Computed values

Sr2NiSi (space group Cmcm, #63) / r2SCAN meta-GGA / conventional cell volume 393.1 Å³ / number of formula units Z 4
Ga2AlB2P5 (space group Cm) / r2SCAN meta-GGA / conventional cell volume (Z = 2) 330.1 Å³ / volume per atom 16.51 Å³
Au4InAl (space group C2/m, #12) / r2SCAN meta-GGA / conventional cell volume (12 atoms) 215.0 Å³
2H-lead diiodide / r2SCAN+rVV10 / conventional cell volume (Z = 1) 127.0 Å³
Pb2SiS4 (lead thiosilicate) (space group Ama2, #40) / SevenNet-0 (machine-learned potential) / conventional cell volume 721.3 Å³ / number of atoms in the cell 28 / volume per atom 25.76 Å³
MgZnO2 (space group C2/m, #12) / r2SCAN+D4 / conventional cell volume 226.4 Å³ / number of formula units Z 6
Ba3Sn2 (space group P4_32_12, #96) / r2SCAN meta-GGA / conventional cell volume (Z = 4) 804.2 Å³
MoRu2 (space group C2/m, #12) / r2SCAN meta-GGA / conventional cell volume 170.4 Å³ / number of formula units Z 4
PtCo2GeSi2 (space group Amm2) / r2SCAN meta-GGA / conventional cell volume (Z = 2) 165.5 Å³
Y3InO (space group Pm-3m, #221) / DFT-LDA / conventional cell volume (Z = 1) 101.9 Å³ / volume per atom 20.37 Å³
antiperovskite Ca3SnO / PET-OMAD-S (machine-learned potential) / conventional cell volume 108.7 Å³ / number of formula units Z 1
beta-KBiP2Se6 / PBE+D3 / conventional cell volume 525.0 Å³ / number of atoms in the cell 20